Calculated properties

When Y3Cu4Ge2Si2 (No. 71) is calculated with r2SCAN meta-GGA, the free-carrier plasma frequency is 3.13 eV, the root-mean-square Fermi velocity is 5.86 ×10⁵ m/s, the product of resistivity and mean free path is 30.6 ×10⁻¹⁶ Ω m², the minimum unscreened plasma frequency is 2.51 eV, the ħω_p (max) is 3.89 eV and the resistivity–mean free path product along the best axis is 21.3 ×10⁻¹⁶ Ω m². When Ti2MoRu (No. 123) is calculated with r2SCAN meta-GGA, the free-carrier plasma frequency is 6.59 eV, the root-mean-square Fermi velocity is 5.90 ×10⁵ m/s, the product of resistivity and mean free path is 7.06 ×10⁻¹⁶ Ω m², the minimum unscreened plasma frequency is 6.20 eV, the ħω_p (max) is 6.77 eV and the resistivity–mean free path product along the best axis is 6.46 ×10⁻¹⁶ Ω m². We ran r2SCAN meta-GGA on Ba2Pd4As3P (No. 115) and found that its free-carrier plasma frequency is 3.81 eV, its root-mean-square Fermi velocity is 4.58 ×10⁵ m/s, its product of resistivity and mean free path is 17.6 ×10⁻¹⁶ Ω m², its minimum unscreened plasma frequency is 1.25 eV, its ħω_p (max) is 4.58 eV and its resistivity–mean free path product along the best axis is 12.3 ×10⁻¹⁶ Ω m². We ran r2SCAN meta-GGA on HfVAl (Imma) and found that its free-carrier plasma frequency is 2.28 eV, its root-mean-square Fermi velocity is 2.09 ×10⁵ m/s, its product of resistivity and mean free path is 21.9 ×10⁻¹⁶ Ω m², its minimum unscreened plasma frequency is 1.67 eV, its ħω_p (max) is 2.58 eV and its resistivity–mean free path product along the best axis is 16.5 ×10⁻¹⁶ Ω m². When SrAu2 (No. 141) is calculated with r2SCAN meta-GGA, the free-carrier plasma frequency is 4.20 eV, the root-mean-square Fermi velocity is 7.25 ×10⁵ m/s, the product of resistivity and mean free path is 21.3 ×10⁻¹⁶ Ω m², the minimum unscreened plasma frequency is 3.54 eV, the ħω_p (max) is 5.29 eV and the resistivity–mean free path product along the best axis is 12.9 ×10⁻¹⁶ Ω m². When La8Cu2Al (C2/m) is calculated with r2SCAN meta-GGA, the free-carrier plasma frequency is 2.59 eV, the root-mean-square Fermi velocity is 3.23 ×10⁵ m/s, the product of resistivity and mean free path is 24.8 ×10⁻¹⁶ Ω m², the minimum unscreened plasma frequency is 2.28 eV, the ħω_p (max) is 2.88 eV and the resistivity–mean free path product along the best axis is 19.4 ×10⁻¹⁶ Ω m². When FePt3Al (No. 15) is calculated with r2SCAN meta-GGA, the free-carrier plasma frequency is 4.79 eV, the root-mean-square Fermi velocity is 5.46 ×10⁵ m/s, the product of resistivity and mean free path is 14.0 ×10⁻¹⁶ Ω m², the minimum unscreened plasma frequency is 4.20 eV, the ħω_p (max) is 5.42 eV and the resistivity–mean free path product along the best axis is 10.9 ×10⁻¹⁶ Ω m². We ran r2SCAN meta-GGA on PtTe (No. 63) and found that its free-carrier plasma frequency is 6.28 eV, its root-mean-square Fermi velocity is 9.69 ×10⁵ m/s, its product of resistivity and mean free path is 12.5 ×10⁻¹⁶ Ω m², its minimum unscreened plasma frequency is 2.90 eV, its ħω_p (max) is 8.82 eV and its resistivity–mean free path product along the best axis is 6.70 ×10⁻¹⁶ Ω m². When LaIr2GaGe (No. 129) is calculated with r2SCAN meta-GGA, the free-carrier plasma frequency is 3.96 eV, the root-mean-square Fermi velocity is 4.36 ×10⁵ m/s, the product of resistivity and mean free path is 14.7 ×10⁻¹⁶ Ω m², the minimum unscreened plasma frequency is 3.15 eV, the ħω_p (max) is 4.31 eV and the resistivity–mean free path product along the best axis is 12.8 ×10⁻¹⁶ Ω m². When Co3Ir5 (No. 15) is calculated with r2SCAN meta-GGA, the free-carrier plasma frequency is 3.87 eV, the root-mean-square Fermi velocity is 2.92 ×10⁵ m/s, the product of resistivity and mean free path is 10.5 ×10⁻¹⁶ Ω m², the minimum unscreened plasma frequency is 3.43 eV, the ħω_p (max) is 4.31 eV and the resistivity–mean free path product along the best axis is 8.41 ×10⁻¹⁶ Ω m². When Y2MnGa10 (No. 139) is calculated with r2SCAN meta-GGA, the free-carrier plasma frequency is 3.97 eV, the root-mean-square Fermi velocity is 6.46 ×10⁵ m/s, the product of resistivity and mean free path is 22.9 ×10⁻¹⁶ Ω m², the minimum unscreened plasma frequency is 3.04 eV, the ħω_p (max) is 4.36 eV and the resistivity–mean free path product along the best axis is 20.5 ×10⁻¹⁶ Ω m². We ran r2SCAN meta-GGA on MgPt2RhO6 (No. 65) and found that its free-carrier plasma frequency is 2.13 eV, its root-mean-square Fermi velocity is 2.27 ×10⁵ m/s, its product of resistivity and mean free path is 36.0 ×10⁻¹⁶ Ω m², its minimum unscreened plasma frequency is 0.67 eV, its ħω_p (max) is 3.48 eV and its resistivity–mean free path product along the best axis is 17.0 ×10⁻¹⁶ Ω m². We ran r2SCAN meta-GGA on Y2AgAu3Al4 (No. 115) and found that its free-carrier plasma frequency is 5.31 eV, its root-mean-square Fermi velocity is 7.08 ×10⁵ m/s, its product of resistivity and mean free path is 12.9 ×10⁻¹⁶ Ω m², its minimum unscreened plasma frequency is 4.35 eV, its ħω_p (max) is 5.74 eV and its resistivity–mean free path product along the best axis is 11.1 ×10⁻¹⁶ Ω m². We ran r2SCAN+rVV10 on BiSc4Te3 (No. 139) and found that its free-carrier plasma frequency is 4.12 eV, its root-mean-square Fermi velocity is 5.17 ×10⁵ m/s, its product of resistivity and mean free path is 15.7 ×10⁻¹⁶ Ω m², its minimum unscreened plasma frequency is 3.30 eV, its ħω_p (max) is 4.48 eV and its resistivity–mean free path product along the best axis is 13.7 ×10⁻¹⁶ Ω m². We ran r2SCAN meta-GGA on η-MgZn2 (No. 194) and found that its free-carrier plasma frequency is 5.13 eV, its root-mean-square Fermi velocity is 8.39 ×10⁵ m/s, its product of resistivity and mean free path is 16.8 ×10⁻¹⁶ Ω m², its minimum unscreened plasma frequency is 5.03 eV, its ħω_p (max) is 5.17 eV and its resistivity–mean free path product along the best axis is 16.2 ×10⁻¹⁶ Ω m². When Ni3Pb2S2 (R-3m) is calculated with r2SCAN meta-GGA, the free-carrier plasma frequency is 2.07 eV, the root-mean-square Fermi velocity is 2.38 ×10⁵ m/s, the product of resistivity and mean free path is 34.4 ×10⁻¹⁶ Ω m², the minimum unscreened plasma frequency is 1.93 eV, the ħω_p (max) is 2.13 eV and the resistivity–mean free path product along the best axis is 31.7 ×10⁻¹⁶ Ω m².